DFT results

Rb2HgO2 [I4/mmm], (001) surface, ending in Rb over O, from the bulk band edges
functional: r²SCAN
VBM depth below vacuum: 2.97 eV

CuHg2GaS4 [Cm], (010) surface
functional: r²SCAN
VBM depth below vacuum: 5.13 eV

Cs$_{12}$Ag$_2$S$_5$ [I4/mmm], (107)-oriented surface
functional: r²SCAN
VBM depth below vacuum: 1.60 eV

La$_2$ReO$_4$Cl$_2$ [Cmmm], (100)-oriented surface
functional: r2SCAN+rVV10
VBM depth below vacuum: 5.47 eV

Mg$_2$Sn$_3$O$_8$ [P6$_3$mc], (21$\bar{3}$0)-oriented surface, top layer O, then a half-occupied layer of O and Sn$_2$O$_2$, from the bulk band edges
functional: r²SCAN
VBM depth below vacuum: 6.91 eV

scheelite SrWO4 [I41/a], (001) surface, ending in 2 O over SrW, from the bulk band edges
functional: HSE
VBM depth below vacuum: 8.37 eV

La$_3$BiO$_3$ [C2/m], (100)-oriented surface
functional: r²SCAN
VBM depth below vacuum: 2.14 eV

BaBi6O4(PO4)4 [P-1], (010) surface, ending in half a plane of O over half a plane of O, P, half a plane of O and O, from the bulk band edges
functional: r²SCAN
VBM depth below vacuum: 8.83 eV

rock-salt SrTe [Fm-3m], (110) surface, ending in SrTe over SrTe, from the bulk band edges
functional: r2SCAN+rVV10
VBM depth below vacuum: 4.74 eV

MgTa2O6 [Pbcn], (211) surface
functional: r²SCAN
VBM depth below vacuum: 6.93 eV

BaTiS$_3$ [Pnma], (011)-oriented surface
functional: r²SCAN
VBM depth below vacuum: 4.52 eV

LaTiO3 [C2/m], (001) surface, 11.7 Å film
functional: OFR2
VBM depth below vacuum: 2.70 eV

LaSiAs$_3$ [Pna2$_1$], (010)-oriented surface, top layer As, then Si$_2$As, from the bulk band edges
functional: HSE
VBM depth below vacuum: 5.44 eV

orthorhombic BaF$_2$ [Pnma], (011)-oriented surface, top layer F, then F and Ba, from the bulk band edges
functional: r²SCAN
VBM depth below vacuum: 7.91 eV

anti-Ruddlesden-Popper Ba$_4$Bi$_2$O, (103)-oriented surface, top layer a half-occupied layer of Ba, then Bi, from the bulk band edges
functional: HSE
VBM depth below vacuum: 2.05 eV

TmNb$_3$MoS$_8$ [Cmcm], (001)-oriented surface
functional: r²SCAN
remark: 4f levels left out
VBM depth below vacuum: 2.84 eV